Q: What does HSE06+D3 give for C$_{10}$H$_{12}$P$_2$O$_4$ (space group P$\bar{1}$) (at p = 1 GPa)?
A: The calculated smallest direct gap is 4.722 eV and the hole mass (harmonic mean over directions) is 1.966 m_e.

Task: estimate the HSE result for the (100) face of ScSeS (space group P$\bar{1}$) (11.2 Å thick film).
Answer: calculated smallest direct gap 1.585 eV